First-principles data

Calculations on HfZrTi2Si4 in Pm with PBEsol yield a unit cell volume of 126.0 Å³ and a number of formula units Z of 1.
With PET-OMat-S (machine-learned potential), we obtain for TiAuCu2 in P4/mmm a unit cell volume (4 atoms) of 58.53 Å³.